Simulation summary

At the r2SCAN+rVV10 level, YSe2F (Imma) shows a unit cell volume (Z = 4) of 366.4 Å³.

At the DFT-PBEsol level, Pb2Hg4Se3S3 (P1) shows a unit cell volume of 344.1 Å³ and a number of formula units Z of 1.

At the DFT (LDA) level, GaP2 (Pa-3) shows a unit cell volume of 204.5 Å³ and a number of atoms in the cell of 12.

At the PBE+D3(BJ) level, Hf3VS8 (P2/m) shows a unit cell volume of 244.6 Å³ and a number of atoms in the cell of 12.

According to PET-OMat-S (machine-learned potential), Ru2Ge (P63/mmc) has a unit cell volume (6 atoms) of 85.13 Å³.

According to DFT-r2SCAN, LiCu2TaSeS3 (Imm2) has a unit cell volume (Z = 4) of 746.8 Å³ and a volume per atom of 23.34 Å³.

According to MS-B86bl, VRuAs (F-43m) has a unit cell volume (Z = 4) of 190.6 Å³ and a volume per atom of 15.88 Å³.

According to r2SCAN+rVV10, C13H9N3O (Cc) has a unit cell volume of 1023 Å³, a number of atoms in the cell of 104 and a volume per atom of 9.840 Å³.

At the GFN1-xTB (tight binding) level, zinc-blende AlAs shows a unit cell volume (Z = 4) of 173.7 Å³.

According to DFT-r2SCAN, BaAuZn (Immm) has a unit cell volume (12 atoms) of 335.8 Å³.

At the DFT-r2SCAN level, ScGa3N4 (P-43m) shows a unit cell volume of 97.53 Å³ and a number of formula units Z of 1.

According to MEAM (force field), LiMg7 (P-6m2) has a unit cell volume of 182.2 Å³ and a number of formula units Z of 1.

According to r2SCAN+rVV10, BaMg2Sn2 (P4/nmm) has a unit cell volume of 580.5 Å³, a number of formula units Z of 4 and a volume per atom of 29.02 Å³.

According to rVV10, BaSnS2 (P21/c) has a unit cell volume of 478.2 Å³ and a number of formula units Z of 4.

According to DFT-PBEsol, Cs2NaInF6 (Fm-3m) has a unit cell volume (Z = 4) of 699.5 Å³.

At the HSEsol level, Cu2MgHfTe4 (Cmm2) shows a unit cell volume of 385.4 Å³ and a number of atoms in the cell of 16.

According to PET-OMat-S (machine-learned potential), Pb2MgSbP (Cmc21) has a unit cell volume of 584.7 Å³ and a number of formula units Z of 4.

According to AM05, In3GaSc2N6 (Cm) has a unit cell volume (Z = 2) of 348.9 Å³.

According to PBE+D3(BJ), GaSb (P4/mmm) has a unit cell volume (Z = 1) of 47.50 Å³.

At the r2SCAN+rVV10 level, CuIn2AsSe2 (I-4m2) shows a unit cell volume of 306.2 Å³ and a number of formula units Z of 2.

At the r2SCAN+rVV10 level, La3Pb (Pm-3m) shows a unit cell volume of 128.4 Å³ and a number of atoms in the cell of 4.

According to DFT-PBE, rock-salt RbH has a unit cell volume (Z = 4) of 221.3 Å³ and a volume per atom of 27.66 Å³.

According to SevenNet-0 (machine-learned potential), BaSrPtZn (R3m) has a unit cell volume (hexagonal axes) of 439.6 Å³ and a number of atoms in the cell of 12.

According to r2SCAN+rVV10, BiInTe (P-3m1) has a unit cell volume (Z = 2) of 218.7 Å³ and a volume per atom of 36.45 Å³.